First-principles data

formula; symmetry; method; remark; net magnetic moment [μB/atom]; observed
CaGeOTeS; P212121; HSE06+D3; -; 0.00; -
Zn3TeO6; No. 148; PBE; -; 0.00; -
K2BrClF2; No. 63; r2SCAN+rVV10; -; 0.00; -
NaMn3O4; Pm-3m; PBE+U; -; 0.58; -
PdZn; No. 198; PBE; -; 0.00; -
YHgTlPb; No. 131; r2SCAN; -; 0.00; -
HfZrV2O8; P422; PBEsol; -; 0.17; -
Fe3O4; No. 12; r2SCAN+U; -; 0.00; Fe3O4 (magnetite): saturation moment per atom 0.586 μB (extrapolated to 0 K)
CeNiF6; No. 148; r2SCAN+U; the magnetic order is undecided; 0.25; -
DyPdSb; No. 186; r2SCAN; 4f moments left out; 0.00; -
UNiAs2; No. 129; r2SCAN; -; 0.00; -
Sc3Ni2PtBi3; I-4m2; r2SCAN+rVV10; -; 0.00; -
SbSiSe3; No. 148; rev-vdW-DF2; -; 0.00; -
Sr2MnFeO6; R3m; r2SCAN+U; -; 0.40; -
PdCu2Au2; No. 139; r2SCAN; -; 0.00; -
antiperovskite Mn3IrN; Pm-3m; r2SCAN; -; 0.00; -
Cs2LiSbS4; No. 5; r2SCAN; -; 0.00; -
CsBiMo2O8; P-3m1; r2SCAN; -; 0.00; -
LuMn6Ge6; No. 191; PBE; -; 0.00; -
AcRu2As2; No. 139; r2SCAN; -; 0.00; -
LiRhBi; No. 216; r2SCAN; -; 0.00; -
Heusler Pd2HfSn; Fm-3m; r2SCAN; -; 0.00; -
Li2MgO2; No. 60; r2SCAN; -; 0.00; -
CsMgF3; P63/mmc; r2SCAN; -; 0.00; -